Computed values

Compound & System & Theory & Remark & Energy separation from the vertical 0 → +1 level up to the conduction band edge [eV] & E$_{t}$ − E$_{V}$, vertical transition -2 → -3 [eV] & Energy separation from the vertical -2 → -3 level up to the conduction band edge [eV] \\
\hline
glassy O$_{71.43}$Ta$_{28.57}$ & point defect Cr$_\text{Ta}$, mean over sites & HSE06 & this method missed its lab check; a learned potential made the glass; often inside a band & 4.86 & 5.27 & -0.36 \\